At the r²SCAN level, ScNbO4 (F-43m) shows a conventional cell volume (Z = 4) of 681.1 Å³.
According to r²SCAN, LaCuAl3 (Fmm2) has a conventional cell volume of 391.9 Å³ and a number of atoms in the cell of 20.
At the DFT-LDA level, SrHfO3 (R-3c) shows a conventional cell volume (hexagonal axes) of 393.7 Å³ and a number of formula units Z of 6.
At the r2SCAN+rVV10 level, K2ZnI2Br2 (Ama2) shows a conventional cell volume (Z = 4) of 996.8 Å³.
According to r²SCAN, tetragonal Y2Ge2O7 has a conventional cell volume (44 atoms) of 578.6 Å³.
According to GGA-PBEsol, simple cubic Sb has a conventional cell volume (1 atom) of 28.75 Å³ and a volume per atom of 28.75 Å³.
At the HSE level, BaIBr (Pnma) shows a conventional cell volume of 455.0 Å³, a number of atoms in the cell of 12 and a volume per atom of 37.92 Å³.
According to r2SCAN+D3(BJ), WSSe (P-6m2) has a conventional cell volume of 230.3 Å³, a number of formula units Z of 4 and a volume per atom of 19.19 Å³.